intermetallic MgAgAu₂ (space group Fm3̄m) by r2SCAN => volume-normalised absorption cross-section of a small spherical particle in water over 400–700 nm 18 μm²/μm³, volume-normalised absorption cross-section of a small spherical particle in water over 700–1350 nm 1.7 μm²/μm³
intermetallic Sr₂RhPd₃Bi₄ (space group P4̄m2) by r2SCAN+rVV10 => volume-normalised absorption cross-section of a small spherical particle in water over 400–700 nm 27 μm²/μm³, volume-normalised absorption cross-section of a small spherical particle in water over 700–1350 nm 6.7 μm²/μm³
intermetallic TbGa₃ (space group P6₃/mmc) by r2SCAN => volume-normalised absorption cross-section of a small spherical particle in water over 400–700 nm 9.2 μm²/μm³, volume-normalised absorption cross-section of a small spherical particle in water over 700–1350 nm 3.0 μm²/μm³
intermetallic LaScAgIn (space group F4̄3m) by r2SCAN => volume-normalised absorption cross-section of a small spherical particle in water over 400–700 nm 16 μm²/μm³, volume-normalised absorption cross-section of a small spherical particle in water over 700–1350 nm 6.6 μm²/μm³
ordered Ta₀.₇₅Nb₀.₂₅ (space group Fm3̄m) by r2SCAN => volume-normalised absorption cross-section of a small spherical particle in water over 400–700 nm 17 μm²/μm³, volume-normalised absorption cross-section of a small spherical particle in water over 700–1350 nm 3.9 μm²/μm³
Y₆CTe₃Se₂ (space group C2/m) by r2SCAN+rVV10 => volume-normalised absorption cross-section of a small spherical particle in water over 400–700 nm 14 μm²/μm³, volume-normalised absorption cross-section of a small spherical particle in water over 700–1350 nm 13 μm²/μm³
intermetallic La₂CuAu₃Ga₄ (space group P4̄m2) by r2SCAN => volume-normalised absorption cross-section of a small spherical particle in water over 400–700 nm 23 μm²/μm³, volume-normalised absorption cross-section of a small spherical particle in water over 700–1350 nm 5.8 μm²/μm³
intermetallic Nd₆Pd₁₃Zn₄ (space group Im3̄m) by r2SCAN => volume-normalised absorption cross-section of a small spherical particle in water over 400–700 nm 17 μm²/μm³, volume-normalised absorption cross-section of a small spherical particle in water over 700–1350 nm 5.0 μm²/μm³
MgZnSi (magnesium zinc silicide) (space group Pnma) by r2SCAN => volume-normalised absorption cross-section of a small spherical particle in water over 400–700 nm 4.6 μm²/μm³, volume-normalised absorption cross-section of a small spherical particle in water over 700–1350 nm 1.9 μm²/μm³
CeCo₂P₂ (cerium cobalt phosphide) (space group I4/mmm) by r2SCAN => volume-normalised absorption cross-section of a small spherical particle in water over 400–700 nm 15 μm²/μm³, volume-normalised absorption cross-section of a small spherical particle in water over 700–1350 nm 3.6 μm²/μm³
CaMnB4 (space group Cmmm) by r2SCAN => volume-normalised absorption cross-section of a small spherical particle in water over 400–700 nm 12 μm²/μm³, volume-normalised absorption cross-section of a small spherical particle in water over 700–1350 nm 3.3 μm²/μm³
Pd₈Zn₂Se (palladium zinc selenide) (space group Immm) by r2SCAN => volume-normalised absorption cross-section of a small spherical particle in water over 400–700 nm 18 μm²/μm³, volume-normalised absorption cross-section of a small spherical particle in water over 700–1350 nm 4.8 μm²/μm³
La₂Au₃ZnGe₄ (lanthanum gold zinc germanide) (space group P4̄m2) by r2SCAN => volume-normalised absorption cross-section of a small spherical particle in water over 400–700 nm 14 μm²/μm³, volume-normalised absorption cross-section of a small spherical particle in water over 700–1350 nm 6.0 μm²/μm³
intermetallic ScPtGa₄ (space group Cmcm) by r2SCAN => volume-normalised absorption cross-section of a small spherical particle in water over 400–700 nm 11 μm²/μm³, volume-normalised absorption cross-section of a small spherical particle in water over 700–1350 nm 4.0 μm²/μm³
intermetallic Sc₃TiNi₄ (space group P4/mmm) by r2SCAN => volume-normalised absorption cross-section of a small spherical particle in water over 400–700 nm 16 μm²/μm³, volume-normalised absorption cross-section of a small spherical particle in water over 700–1350 nm 9.2 μm²/μm³
intermetallic NbVFe (space group Imma) by r2SCAN => volume-normalised absorption cross-section of a small spherical particle in water over 400–700 nm 9.8 μm²/μm³, volume-normalised absorption cross-section of a small spherical particle in water over 700–1350 nm 3.2 μm²/μm³